Calculated properties

compound, symmetry, theory, oxygen adsorption energy calculated with the HSE06 hybrid functional [eV], sulfur adsorption energy calculated with the HSE06 hybrid functional [eV], difference in adsorption energies (O minus S) at the HSE06 level [eV]
Zn15PdTe15 (010), #31, the study of adsorption in HSE06 (starting from r2SCAN's structures), 2.04, 0.41, 1.63